Simulation summary

Task: estimate the r2SCAN+U+rVV10 result for FeCrO2Cl2 (Pmm2).
Answer: magnetization M 0.5 μB/atom